DFT results

formula & symmetry & system & functional & result \\
\hline
orthorhombic Mn2O3F & Amm2, #38 & at a temperature of 600 K & r2SCAN+U & frequency below which heat is carried in 100 nm grains (50%) 148 cm-1; frequency below which heat is carried in 100 nm grains (90%) 355 cm-1 \\
tetragonal PtScTaO6 & P42nm, #102 & at a temperature of 300 K & r²SCAN & frequency below which heat is carried in 100 nm grains (50%) 88 cm-1; frequency below which heat is carried in 100 nm grains (90%) 205 cm-1 \\
MgCdTeSe & Cc & at 300 K & r2SCAN+rVV10 & frequency below which heat is carried in 100 nm grains (50%) 35 cm-1; frequency below which heat is carried in 100 nm grains (90%) 98 cm-1 \\
La2CuFeO6 & R-3 & at 300 K & r2SCAN+U & frequency below which heat is carried in 100 nm grains (50%) 142 cm-1; frequency below which heat is carried in 100 nm grains (90%) 464 cm-1 \\
triclinic Cu2Mg7O9 & P-1, #2 & at a temperature of 600 K & r²SCAN & frequency below which heat is carried in 100 nm grains (50%) 122 cm-1; frequency below which heat is carried in 100 nm grains (90%) 398 cm-1 \\
tetragonal Na5Eu4Si4O16F & I-4, #82 & at a temperature of 300 K & r²SCAN & frequency below which heat is carried in 100 nm grains (90%) 289 cm-1 \\